Computed values

1. orthorhombic Cu2SiSe3 [Imm2, No. 44], at 2 gigapascals: GGA-PBEsol minimum optical phonon frequency ω_min at the Γ point (imaginary modes negative) 48.17 cm^-1
2. monoclinic Ba2Y2O5 [P21/c, No. 14]: HSE (remark: doubtful: the cell's symmetry or starting geometry may have kept it from a lower structure) calculated energy band gap 4.2 eV
3. tetragonal MgYScNi2 [I-4m2, No. 119], constrained to the MgYScPt2 lattice: HSE minimum optical phonon frequency ω_min at the Γ point (imaginary modes negative) 48.10 cm^-1
4. scheelite-type BaMoO4 [I41/a]: r²SCAN band gap E_g neglecting spin-orbit coupling (r2SCAN) 4.51 eV; vs experimental value: optical gap = 4.5 eV (scheelite, powder, ball-milled 5 h at 500 rpm, crystallite size 24 nm, UV-Vis absorption)
5. tetragonal Ta6CrRh [I4/mmm, No. 139]: r²SCAN reflectance at a wavelength of 450 nm 54 %, reflectance at a wavelength of 550 nm 58 %, reflectance at a wavelength of 633 nm 63 %, reflectance at a wavelength of 650 nm 63 %
6. tetragonal V5Fe4P4 [I4/m, No. 87]: r²SCAN + spin-orbit coupling spin magnetization 0.87 T
7. tetragonal TiGeAs [P4/nmm, No. 129]: GGA-PBEsol minimum optical phonon frequency ω_min at the Γ point (imaginary modes negative) 109.2 cm^-1, phonon contribution to the basal-plane electrical resistivity at room temperature 15.09 μΩ·cm, phonon-induced electrical resistivity in the c direction at room temperature 85.15 μΩ·cm, total EPC strength λ 0.422, 300 K electron mean free path 8.239 nm
8. monoclinic zirconium dioxide, vacancy on the O sublattice adjacent to an Y substitutional on Zr: PBE0 (+/0) charge transition level above the VBM 4.25 eV, (0/-) charge transition level above the VBM 4.86 eV
9. FeTa2O6 [P42/mnm], (110) surface, ending in 2 O over O: r²SCAN+U surface energy 1.1 J m-2
10. hexagonal ferric selenite [P63/m, No. 176]: r²SCAN+U max. phonon frequency 914 cm^-1, ⟨ω_ph⟩ 366 cm^-1, Debye temperature from the mean phonon frequency 701 K, width of the largest phonon bandgap 147 cm^-1, zero-point energy 68.0 meV atom⁻¹, c_v at 298 K 0.536 J/(g K)
11. tetragonal Zr2Ti4CrN7 [I4/mmm, No. 139]: GGA-PBEsol (remark: not the ground state; doubtful) electronic density of states near the Fermi level (within about 0.4 eV) 0.408 states/eV per atom
12. cubic Fr2KGdCl6 [Fm-3m, No. 225]: r²SCAN+rVV10 magnetic moment 0.7 μ_B/atom
13. tetragonal Bi14MoO24 [I4/m, No. 87]: r²SCAN E above hull 110 meV atom⁻¹, cohesive energy 4.00 eV/atom, crystallographic density D_x 8.86 g/cm3, formation energy with SOC -1.121 eV/atom
14. hexagonal W2MoSe6 [P-6m2, No. 187]: HSE calculated energy band gap 1.5 eV
15. orthorhombic Sn2Se2S [Cmc21, No. 36]: r²SCAN+rVV10 wavelength of the reflectance dip 650 nm, reflectivity at the dip 36 %
16. triclinic Li3Sc2VO6 [P-1, No. 2]: r²SCAN+U electron effective mass at 22° from [111] 1.8 mₑ, electron effective mass at 15° from [10−1] 3.2 mₑ, electron effective mass at 13° from [1−10] 8.9 mₑ
17. monoclinic Ca3Ga2P4 [C2/c, No. 15], native Ga interstitial: HSE (remark: further charges may be stable) (3+/2+) charge transition level above the VBM 0.42 eV, (3+/2+) charge transition level below the CBM 1.26 eV, (2+/+) charge transition level above the VBM 0.49 eV, (2+/+) charge transition level below the CBM 1.19 eV, (+/-) charge transition level above the VBM 1.45 eV, (+/-) charge transition level below the CBM 0.23 eV
18. cubic GaRh2Se4 [Fd-3m, No. 227]: r²SCAN closest Rh–Se contact distance 2.51 Å, closest Ga–Se contact distance 2.56 Å
19. monoclinic Ba2LaNbO6 [C2/m, No. 12]: r²SCAN elastic tensor component C11 213 GPa, elastic tensor component C12 71.9 GPa, elastic tensor component C13 99.7 GPa, elastic tensor component C22 200 GPa, elastic tensor component C23 106 GPa, elastic tensor component C33 204 GPa
20. cubic Zn4P6N12Te [I-43m, No. 217]: r²SCAN average on-site force constant of Zn 151 N/m, average on-site force constant of P 772 N/m, average on-site force constant of N 454 N/m, average on-site force constant of Te 144 N/m
21. NaNiIO6 [P312], at 300 K: r²SCAN median v_g of heat-carrying phonons along the κ_max direction 3.1 km s⁻¹, median lifetime of heat-carrying phonons along the direction of highest thermal conductivity 12 ps
22. ZnC8O4F4·4H2O [P-1]: r²SCAN+rVV10 E above hull 202 meV atom⁻¹, cohesive energy 4.75 eV/atom, crystallographic density D_x 2.31 g/cm3
23. orthorhombic MgCu8Zn2 [Immm, No. 71]: r²SCAN volume 13 A^3/atom
24. tetragonal Ru5CoNi2 [I4/mmm, No. 139]: optB88-vdW calculated energy band gap 0.0 eV